Simulation summary

| compound | symmetry | system | method | result | experiment |
|---|---|---|---|---|---|
| V4Zr5MgF30 | P-1 | - | r²SCAN+U | site magnetic moment (max.) 2.25 μ_B; spontaneous magnetization 0.00 T; E(lowest non-FM order) − E(FM) -2 meV per magnetic atom | - |
| CuRh2O4 | I41/amd | double counting: following, kelvin: 600 | PBEsol+DMFT at 600 K, paramagnetic | DMFT spectral gap in the paramagnetic state 0.0 eV; m*/m_DFT from DMFT 1.0; coefficient of the T-linear electronic heat capacity per formula unit in DMFT 20.6 mJ/(mol K²); largest long-lived local moment along one axis in paramagnetic DMFT 0.0 μ_B; largest DMFT instantaneous on-site magnetic moment (z component) 1.06 μ_B | - |
| α-quartz SiO2 | P3121 | uniaxial strain ∥ [0001]: -1% | PBEsol | ε_s 4.7 | unstrained SiO2 (quartz, P3121): static permittivity 4.5 (at 1.8 GHz) |
| K4BrF3 | Pm-3m | - | PBEsol | calculated energy band gap 5.04 eV | - |